Calculated properties

silver tetrachloroaurate (AgAuCl4) (C2/c), Au antisite on the Ag site / r2SCAN+rVV10 with HSE06 band edges / ZPL position for electron capture by a center of charge +1: 1.28 eV / reorganization energy for electron capture by the q = +1 defect: 0.52 eV / mean energy of the phonons coupled to electron capture by a center of charge +1: 14 meV / classical barrier for electron capture by multiphonon emission at a center of charge +1: 0.28 eV / luminescence peak if a centre of charge +1 captures an electron radiatively: 0.76 eV / FWHM at room temperature of the luminescence from electron capture by a centre of charge +1: 0.39 eV
AlO6Y3 (Cmc2_1), Mg-for-Al substitution / r2SCAN with HSE06 band edges (remark: further charges may be stable) / ZPL position for electron capture by a center of charge 0: 4.98 eV / reorganization energy for electron capture by the q = 0 defect: 1.59 eV / mean energy of the phonons coupled to electron capture by a center of charge 0: 54 meV / lower bound on the HR factor for electron capture at charge 0: 29.3 / classical barrier for electron capture by multiphonon emission at a center of charge 0: 1.81 eV / luminescence peak if a centre of charge 0 captures an electron radiatively: 3.39 eV
Cd4SeTe3 (Pmm2), vacancy on the Se sublattice / r2SCAN+rVV10 with HSE06 band edges (remark: further charges may be stable) / ZPL for capture of a valence-band hole (initial charge state +1): 1.12 eV / classical hole capture barrier from the configuration coordinate diagram (initial charge +1): 0.00 eV
CuAu-ordered GaAlN2 (P-4m2), N on Ga's site / r2SCAN with HSE06 band edges / ZPL for capture of a valence-band hole (initial charge state 0): 2.15 eV / lattice relaxation energy for hole capture by the 0 charge state: 1.27 eV / mean phonon energy ħω for hole capture at q = 0: 36 meV / HR factor S, lower limit (h⁺ capture, charge state 0): 35.3 / classical hole capture barrier from the configuration coordinate diagram (initial charge 0): 0.15 eV / peak emission energy Eem for hole capture at charge 0 (if radiative): 0.88 eV
barium zinc niobium oxide (Ba3ZnNb2O9) (P-3m1), vacancy on the O sublattice, atomic position 6i: 0.17, 0.83, 0.68 / r2SCAN with HSE06 band edges (remark: further charges may be stable) / ZPL for capture of a valence-band hole (initial charge state +1): 3.63 eV
zircon-type ScVO4 (I41/amd), V on Sc's site / hybrid DFT (HSE06) (remark: further charges may be stable) / ZPL position for electron capture by a center of charge +1: 2.35 eV / reorganization energy for electron capture by the q = +1 defect: 0.87 eV / mean energy of the phonons coupled to electron capture by a center of charge +1: 93 meV / classical barrier for electron capture by multiphonon emission at a center of charge +1: 0.62 eV / luminescence peak if a centre of charge +1 captures an electron radiatively: 1.47 eV / FWHM at room temperature of the luminescence from electron capture by a centre of charge +1: 0.69 eV
2H-moly disulfide, Mo self-interstitial / r2SCAN+rVV10 with HSE06 band edges (remark: further charges may be stable) / ZPL position for electron capture by a center of charge +2: 0.82 eV / reorganization energy for electron capture by the q = +2 defect: 0.04 eV / luminescence peak if a centre of charge +2 captures an electron radiatively: 0.78 eV / FWHM at room temperature of the luminescence from electron capture by a centre of charge +2: 0.11 eV
chalcopyrite cadmium silicon diphosphide, vacancy on the P sublattice / DD-RSH-CAM (remark: further charges may be stable) / ZPL for capture of a valence-band hole (initial charge state -1): 1.07 eV / lattice relaxation energy for hole capture by the -1 charge state: 0.22 eV / mean phonon energy ħω for hole capture at q = -1: 33 meV / HR factor S, lower limit (h⁺ capture, charge state -1): 6.8 / classical hole capture barrier from the configuration coordinate diagram (initial charge -1): 0.79 eV / peak emission energy Eem for hole capture at charge -1 (if radiative): 0.84 eV